Computed values

orthorhombic Si2GeC (I212121, no. 24) by DFT (PBEsol) -> cell volume 243.7 Å³, number of atoms in the cell 16